Calculated properties

La6Zn5Al in Cmmm was studied in DFT-r2SCAN, where its elastic constant (C11) equals 91.4 GPa, its elastic constant (C12) equals 15.6 GPa, its elastic constant (C13) equals 37.4 GPa, its elastic constant (C22) equals 92.9 GPa, its elastic constant (C23) equals 36.6 GPa and its elastic constant (C33) equals 71.2 GPa.
Ag2GaSe3 in Cc was studied in r2SCAN+rVV10, where its elastic constant (C11) equals 72.6 GPa, its elastic constant (C12) equals 52.2 GPa, its elastic constant (C13) equals 49.2 GPa, its elastic constant (C22) equals 86.5 GPa, its elastic constant (C23) equals 47.5 GPa and its elastic constant (C33) equals 81.1 GPa.
LuCOB in No. 8 was studied in DFT-r2SCAN, where its elastic constant (C44) equals 26.5 GPa, its elastic constant (C55) equals 47.8 GPa, its elastic constant (C66) equals 59.2 GPa, its elastic constant (C15) equals 8.6 GPa, its elastic constant (C25) equals 2.9 GPa and its elastic constant (C35) equals 4.4 GPa.
Nb4Co5As5 in No. 82 was studied in DFT-r2SCAN, where its elastic constant (C16) equals -2.0 GPa.
Within DFT-r2SCAN, HfNbNiP in No. 11 is found to have an elastic constant (C44) of 137 GPa, an elastic constant (C55) of 107 GPa, an elastic constant (C66) of 117 GPa, an elastic constant (C15) of 0.9 GPa, an elastic constant (C25) of -10.3 GPa and an elastic constant (C35) of 28.5 GPa.
Within r2SCAN+rVV10, C3H3CsN2O3S in No. 14 is found to have an elastic constant (C11) of 39.9 GPa, an elastic constant (C12) of 12.0 GPa, an elastic constant (C13) of 20.9 GPa, an elastic constant (C22) of 28.9 GPa, an elastic constant (C23) of 12.0 GPa and an elastic constant (C33) of 25.7 GPa.
Sc9Ga3O2 in P-3m1 was studied in DFT-r2SCAN, where its elastic constant (C11) equals 178 GPa, its elastic constant (C12) equals 56.9 GPa, its elastic constant (C13) equals 47.5 GPa, its elastic constant (C33) equals 188 GPa, its elastic constant (C44) equals 53.8 GPa and its elastic constant (C14) equals -10.3 GPa.
Within DFT-r2SCAN, Li3NdBi2 in No. 164 is found to have an elastic constant (C11) of 88.5 GPa, an elastic constant (C12) of 15.7 GPa, an elastic constant (C13) of 18.3 GPa, an elastic constant (C33) of 81.2 GPa, an elastic constant (C44) of 31.7 GPa and an elastic constant (C14) of -15.5 GPa.
Within DFT-r2SCAN, Y3AlSi3 in No. 63 is found to have an elastic constant (C44) of 54.2 GPa, an elastic constant (C55) of 77.7 GPa and an elastic constant (C66) of 73.2 GPa.
Within DFT-r2SCAN, Mn4Pd5Pt in No. 12 is found to have an elastic constant (C44) of 92.6 GPa, an elastic constant (C55) of 50.4 GPa, an elastic constant (C66) of 83.9 GPa, an elastic constant (C15) of 24.2 GPa, an elastic constant (C25) of 13.8 GPa and an elastic constant (C35) of -26.2 GPa.
Ta5VW6 in No. 71 was studied in DFT-r2SCAN, where its elastic constant (C44) equals 62.9 GPa, its elastic constant (C55) equals 87.7 GPa and its elastic constant (C66) equals 59.2 GPa.
Within DFT-r2SCAN, K2NaTlF6 in No. 225 is found to have an elastic constant (C11) of 90.7 GPa, an elastic constant (C12) of 20.1 GPa and an elastic constant (C44) of 14.8 GPa.
La5Pd2O12 in No. 12 was studied in DFT-r2SCAN, where its elastic constant (C46) equals 3.0 GPa.
SrCaMgBi2 in No. 36 was studied in r2SCAN+rVV10 and r2SCAN, where its elastic constant (C44) equals 17.6 GPa, its elastic constant (C55) equals 28.0 GPa and its elastic constant (C66) equals 36.1 GPa.
NbCuGeSi in No. 129 was studied in DFT-r2SCAN, where its elastic constant (C11) equals 283 GPa, its elastic constant (C12) equals 129 GPa, its elastic constant (C13) equals 105 GPa, its elastic constant (C33) equals 235 GPa, its elastic constant (C44) equals 112 GPa and its elastic constant (C66) equals 128 GPa.
CaV(BO3)2 in No. 2 was studied in r2SCAN+U, where its elastic constant (C11) equals 297 GPa, its elastic constant (C12) equals 103 GPa, its elastic constant (C13) equals 81.3 GPa, its elastic constant (C22) equals 288 GPa, its elastic constant (C23) equals 85.4 GPa and its elastic constant (C33) equals 149 GPa.
Within r2SCAN+U, Cr2TiO5 in No. 15 is found to have an elastic constant (C44) of 118 GPa, an elastic constant (C55) of 122 GPa, an elastic constant (C66) of 124 GPa, an elastic constant (C15) of 50.4 GPa, an elastic constant (C25) of -0.8 GPa and an elastic constant (C35) of -24.9 GPa.
HfPd8 in No. 139 was studied in DFT-r2SCAN, where its elastic constant (C11) equals 290 GPa, its elastic constant (C12) equals 104 GPa, its elastic constant (C13) equals 164 GPa, its elastic constant (C33) equals 227 GPa, its elastic constant (C44) equals 90.9 GPa and its elastic constant (C66) equals 31.0 GPa.
Y2Pd2Zn3 in No. 12 was studied in DFT-r2SCAN, where its elastic constant (C11) equals 144 GPa, its elastic constant (C12) equals 75.8 GPa, its elastic constant (C13) equals 59.0 GPa, its elastic constant (C22) equals 150 GPa, its elastic constant (C23) equals 92.4 GPa and its elastic constant (C33) equals 126 GPa.
Within DFT-r2SCAN, Hf3TiFe4 in P4/mmm is found to have an elastic constant (C11) of 329 GPa, an elastic constant (C12) of 80.6 GPa, an elastic constant (C13) of 82.8 GPa, an elastic constant (C33) of 354 GPa, an elastic constant (C44) of 72.5 GPa and an elastic constant (C66) of 77.2 GPa.
Within r2SCAN+rVV10, La5Bi4Se in No. 71 is found to have an elastic constant (C11) of 98.0 GPa, an elastic constant (C12) of 15.0 GPa, an elastic constant (C13) of 56.9 GPa, an elastic constant (C22) of 139 GPa, an elastic constant (C23) of 14.7 GPa and an elastic constant (C33) of 97.6 GPa.
Within DFT-r2SCAN, cubic rubidium perchlorate in No. 216 is found to have an elastic constant (C11) of 29.9 GPa, an elastic constant (C12) of 9.3 GPa and an elastic constant (C44) of 8.1 GPa.
Within DFT-r2SCAN, Eu3Ga5 in No. 63 is found to have an elastic constant (C11) of 94.5 GPa, an elastic constant (C12) of 35.0 GPa, an elastic constant (C13) of 29.3 GPa, an elastic constant (C22) of 96.1 GPa, an elastic constant (C23) of 19.5 GPa and an elastic constant (C33) of 102 GPa.
ThCo in No. 63 was studied in DFT-r2SCAN, where its elastic constant (C11) equals 200 GPa, its elastic constant (C12) equals 67.9 GPa, its elastic constant (C13) equals 104 GPa, its elastic constant (C22) equals 118 GPa, its elastic constant (C23) equals 80.2 GPa and its elastic constant (C33) equals 150 GPa.